| formula | symmetry | method | result |
|---|---|---|---|
| La3Mg2 | I4/mmm | r²SCAN | Fermi-level density of states 0.93 per eV per atom |
| MgS<sub>4</sub>Zr<sub>2</sub> | P2/m | r²SCAN | cell volume per atom 20 Å³/atom |